Simulation summary

SnTiZn2N4 (Pmn2_1) was studied in r2SCAN+rVV10, where its unit-cell volume (16 atoms) equals 201.4 Å³.
ThTiO4 (I41/amd) was studied in r²SCAN, where its volume of the conventional unit cell equals 357.8 Å³ and its number of formula units Z equals 4.
Within r²SCAN, AuGdTe2 (P-42_1m) is found to have a cell volume (8 atoms) of 235.6 Å³.
CaFeO2Cl (C2/m) was studied in r2SCAN+U, where its unit cell volume (Z = 4) equals 325.4 Å³.
Within PET-MAD-S 1.6 (machine-learned potential), CuGaSTe (Aem2) is found to have a conventional cell volume (Z = 8) of 731.7 Å³.
AgMg4Sb3 (R3m) was studied in r2SCAN+rVV10, where its conventional cell volume (hexagonal axes, Z = 3) equals 596.6 Å³.
ReTe2 (rhenium ditelluride) (Pa-3) was studied in r²SCAN, where its unit-cell volume equals 278.1 Å³ and its number of atoms in the cell equals 12.
Within HSE06+D3, SiSe2 (silicon diselenide) (I4/mcm) is found to have a cell volume (Z = 4) of 394.0 Å³ and a volume per atom of 32.83 Å³.
AuMnSc2C (P4/mmm) was studied in r²SCAN (remark: not the ground state), where its unit cell volume equals 80.75 Å³ and its number of formula units Z equals 1.
Within PET-OMAD-S (machine-learned potential), GaIrZrMg (F-43m) is found to have a conventional cell volume of 260.6 Å³, a number of atoms in the cell of 16 and a volume per atom of 16.29 Å³.
Within r2SCAN0, InTlLaSbSe4 (P2/m) is found to have a unit cell volume of 241.5 Å³, a number of atoms in the cell of 8 and a volume per atom of 30.19 Å³.
Mg3Ag2Zn7 (R-3m) was studied in r²SCAN, where its conventional cell volume (hexagonal axes, 36 atoms) equals 592.6 Å³ and its volume per atom equals 16.46 Å³.
ZnYLaCa (I4/mmm) was studied in r²SCAN, where its conventional cell volume (Z = 4) equals 513.5 Å³ and its volume per atom equals 32.10 Å³.
Within r²SCAN, Ba3SiS4O (R3m) is found to have a conventional cell volume (hexagonal axes, 27 atoms) of 757.7 Å³.
Ti2ScKO6 (Amm2) was studied in SevenNet-0 (machine-learned potential), where its unit cell volume (20 atoms) equals 244.9 Å³.
BiS2 (bismuth disulfide) (C2/m) was studied in r²SCAN, where its cell volume (Z = 8) equals 599.3 Å³.